First-principles data

Task: estimate the r²SCAN result for SrPdAlSi2 (space group I-4m2).
Answer: bulk resistivity times mean free path along the axis where the product is largest 25.6 ×10⁻¹⁶ Ω m²

Task: estimate the r²SCAN result for V3W2Cr (space group Cmmm).
Answer: bulk resistivity times mean free path along the axis where the product is largest 16.2 ×10⁻¹⁶ Ω m²

Q: What does r²SCAN give for TiMnCo2Pt2Al2 (space group P-4m2, #115)?
A: The bulk resistivity times mean free path along the axis where the product is largest is 24.3 ×10⁻¹⁶ Ω m² and the degree of spin polarization of the current is 100 %.

Task: estimate the r²SCAN result for LaPdAuGe2 (space group P4/nmm, #129).
Answer: bulk resistivity times mean free path along the axis where the product is largest 22.3 ×10⁻¹⁶ Ω m²

Task: estimate the r²SCAN result for TbPdAl (space group P-62m, #189).
Answer: bulk resistivity times mean free path along the axis where the product is largest 24.0 ×10⁻¹⁶ Ω m²

Q: What does r²SCAN give for Au2InGa (space group P21/m, #11)?
A: The bulk resistivity times mean free path along the axis where the product is largest is 15.3 ×10⁻¹⁶ Ω m².

Q: What does r²SCAN+rVV10 give for PdSbTe4 (space group P2/m, #10)?
A: The bulk resistivity times mean free path along the axis where the product is largest is 17.6 ×10⁻¹⁶ Ω m².

Q: What does r²SCAN give for BaCu2Zn (space group Pmmn)?
A: The bulk resistivity times mean free path along the axis where the product is largest is 51.7 ×10⁻¹⁶ Ω m².

Q: What does r²SCAN give for ZrFeP (space group P4/nmm)?
A: The bulk resistivity times mean free path along the axis where the product is largest is 43.3 ×10⁻¹⁶ Ω m².

Q: What does r²SCAN+rVV10 give for Ba2IrZnN (space group P4/mmm, #123)?
A: The bulk resistivity times mean free path along the axis where the product is largest is 18.3 ×10⁻¹⁶ Ω m².

Task: estimate the r²SCAN result for La6RhIr2N (space group R3).
Answer: bulk resistivity times mean free path along the axis where the product is largest 141 ×10⁻¹⁶ Ω m²

Q: What does r²SCAN give for UCo2Si2 (space group I4/mmm)?
A: The bulk resistivity times mean free path along the axis where the product is largest is 16.1 ×10⁻¹⁶ Ω m² and the degree of spin polarization of the current is -71 %.

Q: What does r²SCAN give for TaRu3 (space group I4/mmm, #139)?
A: The bulk resistivity times mean free path along the axis where the product is largest is 9.36 ×10⁻¹⁶ Ω m².

Q: What does r²SCAN give for Ta5Tc3 (space group P4/mmm)?
A: The bulk resistivity times mean free path along the axis where the product is largest is 22.5 ×10⁻¹⁶ Ω m².

Q: What does r²SCAN give for RhPt2Ga2 (space group P-3m1)?
A: The bulk resistivity times mean free path along the axis where the product is largest is 25.0 ×10⁻¹⁶ Ω m².

Q: What does r²SCAN give for Pd6AgZn2 (space group Fmmm, #69)?
A: The bulk resistivity times mean free path along the axis where the product is largest is 11.2 ×10⁻¹⁶ Ω m².

Task: estimate the r²SCAN result for NaBaFe4As4 (space group Cmmm, #65).
Answer: bulk resistivity times mean free path along the axis where the product is largest 81.4 ×10⁻¹⁶ Ω m²

Q: What does r²SCAN give for Dy2Fe14Al3 (space group R-3m, #166)?
A: The bulk resistivity times mean free path along the axis where the product is largest is 20.7 ×10⁻¹⁶ Ω m² and the degree of spin polarization of the current is 76 %.

Task: estimate the r²SCAN result for La4Y5 (space group I4/mmm, #139).
Answer: bulk resistivity times mean free path along the axis where the product is largest 28.4 ×10⁻¹⁶ Ω m² and degree of spin polarization of the current 9 %

Q: What does r²SCAN give for TmCd2 (space group P6/mmm, #191)?
A: The bulk resistivity times mean free path along the axis where the product is largest is 14.1 ×10⁻¹⁶ Ω m².

Task: estimate the r²SCAN result for RuRh2 (space group I4/mmm, #139).
Answer: bulk resistivity times mean free path along the axis where the product is largest 6.89 ×10⁻¹⁶ Ω m²

Task: estimate the r²SCAN result for CrAm6Si2S14 (space group P3, #143).
Answer: bulk resistivity times mean free path along the axis where the product is largest 418 ×10⁻¹⁶ Ω m² and degree of spin polarization of the current 100 %

Q: What does r²SCAN give for Ba2Zn2Al (space group C2/m, #12)?
A: The bulk resistivity times mean free path along the axis where the product is largest is 53.8 ×10⁻¹⁶ Ω m².

Q: What does r²SCAN give for ScPdPt2 (space group P4/mmm, #123)?
A: The bulk resistivity times mean free path along the axis where the product is largest is 11.8 ×10⁻¹⁶ Ω m².

Task: estimate the r²SCAN result for TiTa2Si2 (space group P4/mbm).
Answer: bulk resistivity times mean free path along the axis where the product is largest 36.8 ×10⁻¹⁶ Ω m²

Task: estimate the r²SCAN result for Zr4Co3 (space group C2/m, #12).
Answer: bulk resistivity times mean free path along the axis where the product is largest 32.1 ×10⁻¹⁶ Ω m²

Q: What does r²SCAN give for MgIr2Ga2 (space group P4/mbm, #127)?
A: The bulk resistivity times mean free path along the axis where the product is largest is 18.0 ×10⁻¹⁶ Ω m².

Q: What does r²SCAN give for Y2Ir2Sn (space group Immm, #71)?
A: The bulk resistivity times mean free path along the axis where the product is largest is 30.3 ×10⁻¹⁶ Ω m².

Task: estimate the r²SCAN result for Mo3RuBe8 (space group P3m1, #156).
Answer: bulk resistivity times mean free path along the axis where the product is largest 16.6 ×10⁻¹⁶ Ω m²

Q: What does r²SCAN+rVV10 give for Sr2Sc2Bi2P (space group I4/mmm)?
A: The bulk resistivity times mean free path along the axis where the product is largest is 121 ×10⁻¹⁶ Ω m².

Q: What does r²SCAN give for Ba2Pd2Al3 (space group C2/m)?
A: The bulk resistivity times mean free path along the axis where the product is largest is 30.1 ×10⁻¹⁶ Ω m².

Task: estimate the r²SCAN result for Y2NiAl8 (space group P4/mmm, #123).
Answer: bulk resistivity times mean free path along the axis where the product is largest 35.9 ×10⁻¹⁶ Ω m²